* SrAuSn2 in P21/m: r2SCAN reflectance (450 nm) 49 %, reflectance (550 nm) 47 %, reflectance (633 nm) 49 %, reflectance (650 nm) 50 %
* tetragonal Ba2RhAgN in P4/mmm: r2SCAN+rVV10 elastic constant (C11) 103 GPa, elastic constant (C12) 22.6 GPa, elastic constant (C13) 30.7 GPa, elastic constant (C33) 247 GPa, elastic constant (C44) 19.5 GPa, elastic constant (C66) 15.6 GPa